Q: What does DFT-PBEsol give for CoRhAgCu (space group P1)?
A: The volume of the conventional unit cell is 105.6 Å³ and the number of atoms in the cell is 8.